{"formula": "Na8Ga2O7", "sg": "#14", "case": "interstitial O, growth conditions most conducive to defect formation", "xc": "r2SCAN with HSE06 band edges", "E_f(q = +1, E_F = E_VBM) [eV]": 0.65, "E_f(q = 0, E_F = E_VBM) [eV]": 1.26, "E_f(q = -1, E_F = E_VBM) [eV]": 3.87, "E_f(q = -2, E_F = E_VBM) [eV]": 6.69}
{"formula": "tetragonal scheelite BiVO4", "sg": "I41/a", "case": "interstitial V, in the growth that favours it most", "xc": "r2SCAN with HSE06 band edges", "E_f(q = +5, E_F = E_VBM) [eV]": -7.88, "E_f(q = +4, E_F = E_VBM) [eV]": -6.36, "E_f(q = +3, E_F = E_VBM) [eV]": -4.65, "E_f(q = +2, E_F = E_VBM) [eV]": -2.68, "E_f(q = 0, E_F = E_VBM) [eV]": 2.39}
{"formula": "3R-molybdenum disulfide", "sg": "#160", "case": "H in an interstitial position, growth conditions most conducive to defect formation", "xc": "r2SCAN+rVV10 with HSE06 band edges", "E_f(q = +1, E_F = E_VBM) [eV]": 1.35, "E_f(q = 0, E_F = E_VBM) [eV]": 2.29, "E_f(q = -1, E_F = E_VBM) [eV]": 3.44}
{"formula": "magnesium orthotellurate (Mg3TeO6)", "sg": "#146", "case": "substitutional C impurity at the O site, 9b lattice site, (x, y, z) = (0.04, 0.7, 0.77), growth limit where this defect forms most easily", "xc": "r2SCAN with HSE06 band edges", "remark": "further charges may be stable", "E_f(q = +2, E_F = E_VBM) [eV]": 1.86, "E_f(q = 0, E_F = E_VBM) [eV]": 7.78, "E_f(q = -1, E_F = E_VBM) [eV]": 11.67, "E_f(q = -2, E_F = E_VBM) [eV]": 16.97}
{"formula": "Ag3NSeO3", "sg": "#161", "case": "vacant O site, host decomposition products as atomic reservoirs", "xc": "r2SCAN with HSE06 band edges", "remark": "further charges may be stable", "E_f(q = 0, E_F = E_VBM) [eV]": -0.05}
{"formula": "K4B10O15(OH)4", "sg": "#15", "case": "vacant K site, 8f site at (0.22, 0.39, 0.35), most favorable growth conditions for the defect", "xc": "r2SCAN with HSE06 band edges", "remark": "further charges may be stable", "E_f(q = 0, E_F = E_VBM) [eV]": 1.32, "E_f(q = -1, E_F = E_VBM) [eV]": 3.63}
{"formula": "AgCu3O2", "sg": "R-3m", "case": "O vacancy, in the growth that favours it most", "xc": "r2SCAN with HSE06 band edges", "remark": "further charges may be stable", "E_f(q = 0, E_F = E_VBM) [eV]": 0.77}
{"formula": "KSb", "sg": "#14", "case": "substitutional As impurity at the Sb site, Wyckoff position 4e (0.32, 0.6, 0.29), at the chemical potential limit most favorable to the defect", "xc": "r2SCAN+rVV10 with HSE06 band edges", "E_f(q = +2, E_F = E_VBM) [eV]": 0.90, "E_f(q = 0, E_F = E_VBM) [eV]": 0.02, "E_f(q = -2, E_F = E_VBM) [eV]": 3.19}